We ran r²SCAN+rVV10 on amorphous 48.4Al2O3·36.1SiO2·15.6La2O3 (remark: a learned potential made the glass) and found that its vibrational entropy S_vib at 300 K is 1.94 k_B per atom and its zero-point vibrational energy (ZPVE) is 87.1 meV/atom. We ran r²SCAN+rVV10 on amorphous 70.7TiO2·20.7PbO·8.7Nb2O5 (remark: a learned potential made the glass) and found that its vibrational entropy S_vib at 300 K is 2.43 k_B per atom and its zero-point vibrational energy (ZPVE) is 69.1 meV/atom. When amorphous Fe50Cr35B15 is calculated with r²SCAN (remark: a learned potential made the glass), the vibrational entropy S_vib at 300 K is 3.16 k_B per atom and the zero-point vibrational energy (ZPVE) is 45.4 meV/atom. We ran r²SCAN+rVV10 on amorphous Si59C7H34 (ρ = 2.000 g/cm³) (remark: a learned potential made the glass; the alloy has partly unmixed) and found that its vibrational entropy S_vib at 300 K is 1.90 k_B per atom and its zero-point vibrational energy (ZPVE) is 131 meV/atom. We ran r²SCAN+rVV10 on amorphous Sb39Te61 (remark: a learned potential made the glass) and found that its vibrational entropy S_vib at 300 K is 6.12 k_B per atom and its zero-point vibrational energy (ZPVE) is 16.6 meV/atom. We ran r²SCAN+rVV10 on amorphous B60Si40 oxide (remark: a learned potential made the glass) and found that its vibrational entropy S_vib at 300 K is 1.67 k_B per atom and its zero-point vibrational energy (ZPVE) is 119 meV/atom. We ran r²SCAN+rVV10 on amorphous Si0.82Y0.18O0.975N0.623 (remark: a learned potential made the glass) and found that its vibrational entropy S_vib at 300 K is 1.64 k_B per atom and its zero-point vibrational energy (ZPVE) is 100 meV/atom. When W68Si32 glass is calculated with r²SCAN (remark: a learned potential made the glass), the vibrational entropy S_vib at 300 K is 3.81 k_B per atom and the zero-point vibrational energy (ZPVE) is 37.7 meV/atom. When amorphous Sn44In36W20 oxide is calculated with r²SCAN+rVV10 (remark: a learned potential made the glass), the vibrational entropy S_vib at 300 K is 2.51 k_B per atom and the zero-point vibrational energy (ZPVE) is 68.3 meV/atom. When amorphous Si58N33O9 (ρ = 2.595 g/cm³) is calculated with r²SCAN+rVV10 (remark: a learned potential made the glass), the vibrational entropy S_vib at 300 K is 1.65 k_B per atom and the zero-point vibrational energy (ZPVE) is 92.1 meV/atom. We ran r²SCAN+rVV10 on amorphous Si0.8B0.2O1.157N0.496 (remark: a learned potential made the glass) and found that its vibrational entropy S_vib at 300 K is 1.46 k_B per atom and its zero-point vibrational energy (ZPVE) is 112 meV/atom. When amorphous Si0.87B0.13O1.336N0.399 is calculated with r²SCAN+rVV10 (remark: a learned potential made the glass), the vibrational entropy S_vib at 300 K is 1.54 k_B per atom and the zero-point vibrational energy (ZPVE) is 109 meV/atom. When amorphous 25.4Na2O·50.7SiO2·23.9Al2O3 is calculated with r²SCAN+rVV10 (remark: a learned potential made the glass), the vibrational entropy S_vib at 300 K is 2.07 k_B per atom and the zero-point vibrational energy (ZPVE) is 87.0 meV/atom. When Fe69Mo7P24 glass is calculated with r²SCAN (remark: a learned potential made the glass), the vibrational entropy S_vib at 300 K is 3.38 k_B per atom and the zero-point vibrational energy (ZPVE) is 40.5 meV/atom. When amorphous Sn75W13In12 oxide is calculated with r²SCAN+rVV10 (remark: a learned potential made the glass), the vibrational entropy S_vib at 300 K is 2.41 k_B per atom and the zero-point vibrational energy (ZPVE) is 69.3 meV/atom. We ran r²SCAN+rVV10 on amorphous Ge47Se30Te23 (remark: a learned potential made the glass) and found that its vibrational entropy S_vib at 300 K is 5.11 k_B per atom and its zero-point vibrational energy (ZPVE) is 23.9 meV/atom. When W58Ta5B37 glass is calculated with r²SCAN (remark: a learned potential made the glass), the vibrational entropy S_vib at 300 K is 3.18 k_B per atom and the zero-point vibrational energy (ZPVE) is 54.6 meV/atom. We ran r²SCAN+rVV10 on amorphous 89.5SiO2·10.5Al2O3 (remark: a learned potential made the glass) and found that its vibrational entropy S_vib at 300 K is 1.71 k_B per atom and its zero-point vibrational energy (ZPVE) is 103 meV/atom. When amorphous Ge10As17Se73 is calculated with r²SCAN+rVV10 (remark: a learned potential made the glass), the vibrational entropy S_vib at 300 K is 5.08 k_B per atom and the zero-point vibrational energy (ZPVE) is 26.5 meV/atom. When amorphous 60In2O3·30.4SiO2·9.6SnO2 is calculated with r²SCAN+rVV10 (remark: a learned potential made the glass), the vibrational entropy S_vib at 300 K is 2.47 k_B per atom and the zero-point vibrational energy (ZPVE) is 70.0 meV/atom. When amorphous 45.4HfO2·33.5TiO2·8.1Al2O3·13ZrO2 is calculated with r²SCAN+rVV10 (remark: a learned potential made the glass), the vibrational entropy S_vib at 300 K is 2.18 k_B per atom and the zero-point vibrational energy (ZPVE) is 73.2 meV/atom. We ran r²SCAN+rVV10 on amorphous C65B26N9 at 2.382 g/cm³ (remark: a learned potential made the glass) and found that its vibrational entropy S_vib at 300 K is 0.759 k_B per atom and its zero-point vibrational energy (ZPVE) is 152 meV/atom. We ran r²SCAN+rVV10 on amorphous Si56La36Ti8 oxide (remark: a learned potential made the glass) and found that its vibrational entropy S_vib at 300 K is 2.23 k_B per atom and its zero-point vibrational energy (ZPVE) is 84.4 meV/atom. When amorphous Ta74La19Si7 oxide is calculated with r²SCAN+rVV10 (remark: a learned potential made the glass), the vibrational entropy S_vib at 300 K is 2.50 k_B per atom and the zero-point vibrational energy (ZPVE) is 71.2 meV/atom.